Computed values

[r²SCAN] CdZnSbAs (P21/c): unit-cell volume = 386.6 Å³, number of formula units Z = 4
[r2SCAN+rVV10+SOC] Zr2Zn2Sn (Cmmm): unit-cell volume = 186.2 Å³, number of formula units Z = 2
[SevenNet-0+D3(BJ) (machine-learned potential)] TaNbN2 (Imm2): unit-cell volume = 86.38 Å³, number of atoms in the cell = 8, volume per atom = 10.80 Å³
[HSE06] KLiF2 (C2/c): unit-cell volume = 243.7 Å³, number of formula units Z = 4